Calculated properties

r2SCAN linear response, Monte Carlo gives zinc blende manganous oxide (transition: Néel) a linear-response Néel temperature TN of 168 K. In the lab, MnO (rock-salt, Fm-3m) shows a Néel temperature of 122 K.

r2SCAN linear response, Monte Carlo gives Ba₃O₉Tc₂Ti [Amm2] a linear-response Néel temperature TN of 745 K.

r2SCAN linear response, Monte Carlo predicts that H₂O₅Sr₃V₂ [Immm] has a linear-response Néel temperature TN of 230 K.

r2SCAN linear response, Monte Carlo gives AgF₆Pd₂Rb [R32] (transition: Néel) a linear-response Néel temperature TN of 628 K.

r2SCAN linear response, Monte Carlo predicts that Fe₂S₄Sr [I422] has a linear-response Néel temperature TN of 595 K.

r2SCAN linear response, Monte Carlo gives α-iron sesquioxide [R3̄c] (transition: Néel) a linear-response Néel temperature TN of 1041 K. Measurements on Fe2O3 (R-3c) find a Néel temperature of 955 K (hematite (α), weakly ferromagnetic or antiferromagnetic).

r2SCAN linear response, Monte Carlo gives CsFeO₂ [P2₁2₁2₁] a linear-response Néel temperature TN of 1057 K.

r2SCAN linear response, Monte Carlo gives O3-NaTiO2 [R-3m] a linear-response Néel temperature TN of 236 K.

r2SCAN linear response, Monte Carlo gives F₆FeNiRb [Pmmm] a linear-response Néel temperature TN of 329 K.